Calculated properties

Ba-Rh-Zn compound BaRhZn2 in R3m, on the lattice of BaRhCu2 / SOGGA11 / DOS within ~0.2 eV of E_F 0.493 states/eV per atom / average Fermi velocity 4.320 10⁵ m/s
TiZnBi in I4/mmm, +3.6% shear strain between [110] and [001] / OFR2 / DOS within ~0.2 eV of E_F 0.616 states/eV per atom
zinc platinum gallium silicide (Zn4Pt2GaSi) in P-6m2 / r2SCAN-L / DOS within ~0.2 eV of E_F 0.166 states/eV per atom
Li-Zr compound LiZr3 in Cmcm / r2SCAN meta-GGA / DOS within ~0.2 eV of E_F 1.064 states/eV per atom / modulus of rigidity (Hill average) 19.73 GPa / Young's modulus E in the Hill approximation 53.77 GPa / ν_H 0.363 / longitudinal sound speed in the polycrystalline material 4.156 km s⁻¹ / v_t (polycrystal) 1.928 km s⁻¹
La-Cu-Pb compound LaCuPb in P6_3mc, +1.5% biaxial strain in the (10-10) plane, other dimensions held / r2SCAN+SOC / DOS within ~0.2 eV of E_F 0.205 states/eV per atom
titanium telluride (Ti3Te) in Cmcm / DFT-LDA / DOS within ~0.2 eV of E_F 0.914 states/eV per atom
Nb-Ga-Al compound Nb2GaAl3 in R-3m, on the lattice of Hf2GaAl3 / DFT-LDA / DOS within ~0.2 eV of E_F 0.654 states/eV per atom
Ag3Cu in P4/nmm, (100) surface, 4.3 Å film / DFT (PBEsol) / DOS within ~0.2 eV of E_F 0.287 states/eV per atom
Sr-Hg-Sn compound SrHg2Sn2 in P2_1/m / r2SCAN+SOC / DOS within ~0.2 eV of E_F 0.189 states/eV per atom
Nb-Pt compound NbPt3 in I4/mmm / WC / DOS within ~0.2 eV of E_F 0.522 states/eV per atom / average Fermi velocity 4.613 10⁵ m/s
SnNS3 in R-3 / rev-vdW-DF2 (remark: doubtful: it relaxed to a cell whose proportions differ from the given one's by over 8%) / DOS within ~0.2 eV of E_F 0.270 states/eV per atom
La6In2NO in Fm-3m, on the lattice of La6Al2NO / DFT-LDA (remark: doubtful) / DOS within ~0.2 eV of E_F 0.527 states/eV per atom
Fe-Pd compound Fe7Pd in I4/mmm / optB86b-vdW / DOS within ~0.2 eV of E_F 0.778 states/eV per atom / spin polarization ratio near the Fermi energy -47.10 % / maximum local spin moment 2.684 Bohr magnetons
Ti-Mo compound TiMo3 in P4/mmm / SG4 / DOS within ~0.2 eV of E_F 0.793 states/eV per atom / average Fermi velocity 5.518 10⁵ m/s
Pt3TeS2Se3 in Cm, -3% uniaxial strain along [010] / rVV10 / DOS within ~0.2 eV of E_F 0.186 states/eV per atom / strain energy per atom 6.704 meV/atom / σ (uniaxial, tension positive) -3.258 GPa
SrLaCu2Sb2 in P-3m1 / r2SCAN meta-GGA / DOS within ~0.2 eV of E_F 0.342 states/eV per atom / ħω_p (directional average) 2.412 eV / free-carrier plasma energy in the ab plane 2.875 eV / ω_p ∥ c 0.963 eV / orientationally averaged ρλ figure of merit 33.31 10⁻¹⁶ Ω m² / bulk resistivity × MFP, basal plane 23.88 10⁻¹⁶ Ω m²
Zr2CoSi2 in C2/m, +1.6% uniaxial strain along [010] / MS-PBEl / DOS within ~0.2 eV of E_F 0.684 states/eV per atom
Ta-Au-Ni compound TaAu3Ni in C2/c / DFT (PBEsol) / DOS within ~0.2 eV of E_F 0.450 states/eV per atom
SrAlB2O6 in R-3 / r2SCAN+rVV10 / DOS within ~0.2 eV of E_F 0.755 states/eV per atom
Sc-Co-Cu compound Sc3CoCu2 in Cmmm, (0 1 0) facet, 13.4 Å film / r2SCAN meta-GGA / DOS within ~0.2 eV of E_F 0.607 states/eV per atom / spin polarization ratio near the Fermi energy 7.11 %
Zr3S4Te2 in P-3m1, -1% biaxial strain in the (0001) plane / r2SCAN-L / DOS within ~0.2 eV of E_F 0.240 states/eV per atom
V-Mo-Ni compound V4Mo3Ni in P4/mmm / optB86b-vdW+SOC / DOS within ~0.2 eV of E_F 1.100 states/eV per atom / maximum local spin moment 0.241 Bohr magnetons / maximum magnitude of the site-projected orbital moment 0.011 Bohr magnetons
zirconium tantalum tungsten germanide (ZrTaW2Ge2) in P4mm, on the lattice of ZrTaV2Ge2 / WC / DOS within ~0.2 eV of E_F 0.510 states/eV per atom
Ni-Cu-Ga compound Ni3Cu3Ga2 in Pmmm, +3% biaxial strain in the (010) plane / r2SCAN meta-GGA / DOS within ~0.2 eV of E_F 0.302 states/eV per atom / strain energy per atom 11.69 meV/atom / average in-plane stress (tensile positive) 5.019 GPa
Sr-Zn-Bi compound SrZn2Bi2 in P-3m1 / r2SCAN meta-GGA / DOS within ~0.2 eV of E_F 0.053 states/eV per atom
Ru-Rh-Pt compound Ru4RhPt3 in P4mm, (1 1 0) facet, 7.6 Å film / HSE06 hybrid DFT / DOS within ~0.2 eV of E_F 0.900 states/eV per atom
Ta7Mo in Pmmm / MS-B86bl / DOS within ~0.2 eV of E_F 1.088 states/eV per atom
Ti-W-Rh compound Ti2WRh in P4/mmm, (1 1 0) facet, 4.4 Å film / DFT (PBEsol) / DOS within ~0.2 eV of E_F 1.490 states/eV per atom
titanium germanide (TiGe) in P-6m2 / MS-B86bl / DOS within ~0.2 eV of E_F 0.514 states/eV per atom / spin polarization ratio near the Fermi energy 69.15 % / maximum local spin moment 0.969 Bohr magnetons
Ru-Ni-Cu compound Ru2NiCu5 in P3m1, (11-20) facet, 6.4 Å film / HSE06 hybrid DFT / DOS within ~0.2 eV of E_F 0.434 states/eV per atom
SnPb2CGe2 in I-4m2 / PBEsol+D3(BJ) / DOS within ~0.2 eV of E_F 0.276 states/eV per atom
TaNb3AsBi3 in Pmm2 / DFT (PBEsol) / DOS within ~0.2 eV of E_F 0.279 states/eV per atom